Computed values

DFT-r2SCAN gives Cd2PI (I-42d) an incompressibility of 35 GPa.